Simulation summary

r2SCAN gives orthorhombic Ti3Sc (space group Pmm2) a zz component of the Sc electric-field-gradient tensor in its principal axis system of -2.33 ×10²¹ V/m², an EFG asymmetry parameter η at the Sc site of 0.67, an absolute value of eQV_zz/h at the scandium nucleus of 12.4 MHz and a highest NQR transition frequency for Sc of 2.53 MHz. r2SCAN with HSE06 band edges gives the interface between crystalline Ni and Al2O3 (remark: a learned potential made the glass; doubtful) a ΦBp of 3.513 eV. r2SCAN predicts that tetragonal Bi2InPd7Te2 (space group I4/mmm) has a σ_abs/V for a small spherical nanoparticle in water at λ = 400–700 nm of 21 μm²/μm³ and a σ_abs/V for a small spherical nanoparticle in water at λ = 700–1350 nm of 3.7 μm²/μm³. PET-OMat-S (machine-learned potential) gives tetragonal PdFe (space group I4_1/amd) a lowest zone-centre optic mode frequency (negative when imaginary) of 152.0 cm-1. HSE06 predicts that the Se 3d5/2 photoelectron line of orthorhombic CuYBaSe3 (space group Cmcm) has an electron binding energy with the valence band edge Ev taken as zero of 52.59 eV. r2SCAN predicts that a dilute Mn solute in CaLaCo4B4 (space group P4/mmm) (remark: it replaces Co) has a dissolution enthalpy under solute-saturated conditions of 1.02 eV, a volume change of the host lattice of 3.6 Å³ per solute atom and an impurity magnetic moment of 1.4 μB. r2SCAN predicts that cubic RhK2RbH6 (space group Fm-3m) has an electron density-of-states effective mass of 1.1 m_0, a Nc at 300 K of 2.9e+19 per cm³, a gap to the next-higher conduction band of 0.88 eV and a VB1–VB2 splitting of 0.00 eV. r2SCAN predicts that tetragonal PdKCsBr4 (space group I-4m2) has a hole effective mass (harmonic mean over directions) of 3.324 m_0, a Γ-point frequency of the computational cell's topmost phonon branch of 241.6 cm-1 and a mixing energy relative to Cs2PdBr4 and K2PdBr4 in the I4/mmm structure of 18.43 meV per atom. r2SCAN gives orthorhombic Pb4AuCs3 (space group Pmmn) a volume of 45.7 Å³ per atom. r2SCAN+rVV10 predicts that monoclinic Au3MoP2 (space group P2_1) has a formation energy from the elements of -0.22 eV per atom. r2SCAN predicts that cubic In2Ru3La5 (space group I2_13) has an average La Bader charge of 1.12 e, an average Ru Bader charge of -1.55 e and an average In Bader charge of -0.46 e. r2SCAN predicts that amorphous silicon aluminum oxynitride (Si0.95Al0.05O1.364N0.407) (remark: a learned potential made the glass) has a formation energy of -2.414 eV per atom. r2SCAN+U and HSE06 gives monoclinic NiTi2O10P2 (space group P2_1/c) a strongest infrared line wavenumber of 660 cm-1, an integrated molar absorption coefficient of the strongest IR band of 3691 km/mol, a total intensity of the IR-active modes of 20076 km/mol and a wavenumber of the highest-lying longitudinal polar phonon of 1232 cm-1. r2SCAN predicts that tetragonal YAsSe (space group P4/nmm) has a mean Bader atomic volume of yttrium of 14.7 Å3, a mean Bader atomic volume of arsenic of 23.6 Å3 and a mean Bader atomic volume of selenium of 28.6 Å3. r2SCAN+U gives a chemically disordered alloy of (MnxCa1−x)2SiO4 (x = 0.25) (space group Pnma) a mean first-shell distance R for Mn–O pairs of 2.27 Å and a mean first-shell distance R for Ca–O pairs of 2.35 Å. r2SCAN+U predicts that AgMnV2O7 (space group C2) has an upper limit of the phonon spectrum of 928 cm-1, a maximum ωLO(Γ) of 927 cm-1, an average phonon frequency of 367 cm-1, a Debye temperature from the mean phonon frequency of 704 K, a width of the widest forbidden frequency range between phonon bands of 106 cm-1 and a ZPVE of 68.2 meV per atom. r2SCAN+U gives orthorhombic VNb3TlCl11 (space group Pnma) a number of electrons in occupied 6s states per Tl atom of 2.0, a VBM-referenced center of mass of the occupied Tl 6s partial DOS of -5.28 eV, a number of electrons in occupied 6p states per Tl atom of 0.6, a number of electrons in occupied 4d states per Nb atom of 3.8, a VBM-referenced center of mass of the occupied Nb 4d partial DOS of -3.30 eV and a number of electrons in occupied 3d states per V atom of 3.6. r2SCAN predicts that the (001) surface of tetragonal SnBe2GeP4 (space group I-4) (terminated by half a layer of P, with BeSn beneath, from the bulk band edges) has a conduction band minimum below the vacuum level of 3.46 eV. r2SCAN predicts that trigonal ordered Zr0.75Ti0.25Zn2 (space group P3m1) has a mean Bader atomic volume of zirconium of 16.6 Å3, a mean Bader atomic volume of titanium of 13.7 Å3 and a mean Bader atomic volume of zinc of 16.3 Å3. HSE06 gives Ni3Te2 (space group P21/m) a calculated VBM–CBM gap of 0.00 eV. r2SCAN+rVV10 with HSE06 band edges gives an Al dopant on a Sn site in triclinic SnI4O12 (space group P-1) (host decomposition products as atomic reservoirs) a formation energy at the VBM for charge state +2 of 0.68 eV, a formation energy at the VBM for charge state 0 of 1.40 eV and a formation energy at the VBM for charge state -1 of 2.25 eV. r2SCAN+rVV10 predicts that CsNpSn2Br8 (space group P-1) has a closest Sn–Br contact distance of 2.68 Å, a closest Np–Br contact distance of 2.86 Å and a closest Cs–Br contact distance of 3.49 Å. r2SCAN+rVV10, against HSE06's band edges predicts that interstitial H in Cu3Be2B3Te8 (space group P-4) has a donor depth below Ec of 1.66 eV, an acceptor transition level relative to the valence band maximum of 0.09 eV, a distance of the deepest charge transition level from the closer band edge of 0.09 eV and a formation energy of interstitial H⁺ with the Fermi level at the valence band maximum of 1.73 eV. r2SCAN predicts that B19 IrMo (space group Pmma) (for T = 300 K) has a cubic-to-harmonic force ratio in percent at classical thermal displacements of 12, a four-phonon share of heat-carrying phonon scattering in per cent of 11 and a tunnelling contribution as a percentage of thermal conductivity of 0.00.